Computed values

With r2SCAN+rVV10, we obtain for rubidium europium chloride (RbEu2Cl6) in P-31m, #162 a shortest Eu–Cl bond length of 2.77 Å and a shortest Rb–Cl bond length of 3.25 Å.
Calculations on Hf3IrN in Cmcm with r2SCAN meta-GGA yield a shortest Hf–N bond length of 2.27 Å and a shortest Hf–Ir bond length of 2.74 Å.
Calculations on Ni3 O14 P4 Pb1 in P2_1/c, #14 with r2SCAN+U yield a shortest P–O bond length of 1.51 Å, a shortest Ni–O bond length of 2.05 Å and a shortest Pb–O bond length of 2.58 Å.
With r2SCAN meta-GGA, we obtain for cesium europium vanadium oxide (Cs2EuV4O12) in P4/mmm, #123 a shortest V–O bond length of 1.65 Å, a shortest Eu–O bond length of 2.53 Å and a shortest Cs–O bond length of 3.18 Å.
With r2SCAN+rVV10, we obtain for C13H16N2O3Pd in P-1, #2 a shortest N–H bond length of 1.03 Å, a shortest H–C bond length of 1.08 Å, a shortest N–C bond length of 1.15 Å, a shortest C–O bond length of 1.24 Å, a C–C nearest-neighbor distance of 1.38 Å and a shortest Pd–C bond length of 1.96 Å.
With r2SCAN meta-GGA, we obtain for CuAl4 in I4/m an Al–Al nearest-neighbor distance of 2.72 Å and a shortest Cu–Al bond length of 2.75 Å.
Calculations on manganese vanadium sulfide (Mn2VS4) in P-1, #2 with r2SCAN meta-GGA yield a shortest Mn–S bond length of 2.34 Å and a shortest V–S bond length of 2.45 Å.
With r2SCAN meta-GGA, we obtain for antifluorite Li2Te in Fm-3m, #225 a shortest Li–Te bond length of 2.82 Å.
With r2SCAN meta-GGA, we obtain for yttrium manganese sulfide (Y6MnS8) in Fm-3m, #225 a shortest Mn–S bond length of 2.65 Å and a shortest Y–S bond length of 2.75 Å.
With r2SCAN+rVV10, we obtain for La6 P2 Sb1 Se3 in C2/m, #12 a shortest La–P bond length of 2.97 Å, a shortest La–Se bond length of 3.02 Å and a shortest La–Sb bond length of 3.13 Å.
With r2SCAN+U, we obtain for Ag2 Fe1 Mn2 O12 P3 in C2, #5 a shortest P–O bond length of 1.52 Å, a shortest Fe–O bond length of 1.96 Å, a shortest Mn–O bond length of 2.05 Å and a shortest Ag–O bond length of 2.36 Å.
With r2SCAN meta-GGA, we obtain for intermetallic Hf3NiCu2Zn3 in P-62m, #189 a shortest Ni–Zn bond length of 2.47 Å, a shortest Cu–Zn bond length of 2.55 Å and a shortest Hf–Ni bond length of 2.70 Å.
With r2SCAN meta-GGA, we obtain for calcium lanthanum copper silicide (CaLaCuSi3) in Fmmm, #69 a shortest Cu–Si bond length of 2.28 Å, a shortest Ca–Si bond length of 3.19 Å and a shortest La–Si bond length of 3.20 Å.
With r2SCAN meta-GGA, we obtain for intermetallic Mg2In3Ga4 in C2/c, #15 a Ga–Ga nearest-neighbor distance of 2.65 Å, a shortest In–Ga bond length of 2.83 Å and a shortest Mg–Ga bond length of 2.92 Å.
Calculations on sodium gold sulfide (Na3AuS2) in R-3c, #167 with r2SCAN meta-GGA yield a shortest Au–S bond length of 2.31 Å and a shortest Na–S bond length of 2.85 Å.
Calculations on intermetallic Pd2CuAg in R3m, #160 with r2SCAN meta-GGA yield a shortest Pd–Cu bond length of 2.60 Å and an Ag–Ag nearest-neighbor distance of 2.77 Å.